DFT results

- CaF6Re in R-3m, No. 166: r²SCAN unit-cell volume (hexagonal axes) 303.1 Å³, number of formula units Z 3
- Al2In5P5Sb2 in R3m, No. 160: GGA-PBEsol unit-cell volume (hexagonal axes, 42 atoms) 1107 Å³, volume per atom 26.36 Å³
- Ga2Al2BP5 in R3m: GFN1-xTB (tight binding) unit-cell volume (hexagonal axes) 599.0 Å³, number of formula units Z 3
- B3Ba2N6NaSr2 in Fmmm, No. 69: revTPSS unit-cell volume (Z = 4) 917.5 Å³